Calculated properties

RbNb3O8 [Pmmn, no. 59]
functional: r2SCAN
mean Bader basin volume (Rb): 27.5 Å³
mean Bader basin volume (Nb): 9.7 Å³
mean Bader basin volume (O): 16.4 Å³

CdSe [I4/m]
functional: r2SCAN
lowest optical phonon at the zone centre (negative if imaginary): 27.23 cm⁻¹

TaNi2Te2Se [P2_1/m, no. 11]
functional: r2SCAN+rVV10
electrons per atom (filled shells, Te 5p): 4.2
band centre from the Fermi level (filled shells, Te 5p): -3.50 eV
electrons per atom (filled shells, Se 4p): 4.4
band centre from the Fermi level (filled shells, Se 4p): -4.04 eV

C [Fd-3m, no. 227], substitutional P neighboring substitutional Be (P_C–Be_C)
functional: r2SCAN
binding energy (positive if they attract) (Be_C(0) + P_C(+1) → Be_C–P_C(+1)): 1.52 eV
binding energy (positive if they attract) (Be_C(-1) + P_C(+1) → Be_C–P_C(0)): 1.50 eV
binding energy (positive if they attract) (Be_C(-2) + P_C(+1) → Be_C–P_C(-1)): 1.93 eV